At the PBEsol level, Pt3Ni3GeSi2 in I-4m2 (+1.5% biaxial strain in the (001) plane) shows a calculated band gap of 0.00 eV.
At the HSE06 level, lithium cyanide in Pnma shows a calculated band gap of 7.32 eV.